First-principles data

tetragonal ZnSnSb2(100) on top of cubic GaSb(100), fit 2 by r2SCAN+rVV10 with HSE06 band edges (remark: not checked against measurements) -> valence offset (film less substrate) 0.08 eV, conduction offset (film less substrate) -0.17 eV
Co2P5O15 (P2/c, #13) by r2SCAN+U -> volume 12 Å³/atom